Simulation summary

* tetragonal Nb7Au (P4/mmm, No. 123): r²SCAN+SOC unit cell volume (8 atoms) 143.1 Å³